First-principles data

[r2SCAN] LaCrZr2N4 (Cmcm): magnetization M = 0.00 μB/atom
[r2SCAN] tetragonal spinel CuRh2O4: magnetization M = 0.14 μB/atom